First-principles data

DFT (LDA) gives tetragonal Hf₅Mn₄Fe (P4/mmm, no. 123) (remark: doubtful) a volume per atom of 15 A^3/atom.

r2SCAN+rVV10 predicts that orthorhombic K₂CuTaSe₄ (Fddd, no. 70) (absolute temperature 300 K) has a cubic anharmonic force as a percentage of the harmonic force at classical thermal displacements of 21, a % of heat-carrying phonon scattering from 4ph processes of 18 and a tunnelling contribution as a percentage of thermal conductivity of 17.